First-principles data

Compound & Symmetry & Case & Functional & Electronic heat capacity coefficient [mJ/(mol K²)] \\
\hline
Al5PtRu4 & P4/mmm, no. 123 & with the lattice vectors of Co4PtAl5 & PBEsol+DMFT & 12.94 \\